tetragonal Cs4VPo4 (space group No. 137); r²SCAN+rVV10; mean Bader basin volume (Cs) 44.1 Å³; mean Bader basin volume (V) 14.2 Å³; mean Bader basin volume (Po) 64.6 Å³